First-principles data

Crystal, Space group, Case, Theory, Bulk modulus [GPa]
ScAlN2, P4/mmm, -, PBEsol, 227
LaFe3CoB4, Pc, -, r2SCAN, 164
SrGaGeH, No. 156, +0.5% biaxial strain in the (0001) plane, PBEsol, 51
TaVBe4, No. 187, -, r2SCAN, 163
HgBeF4, No. 88, -, r2SCAN, 105
RuZr3N4, I4/mmm, -, r2SCAN, 266
Ta2VB6, No. 166, -, PBEsol, 310
ordered Mg0.75Zn0.25O, No. 221, -, PBEsol, 166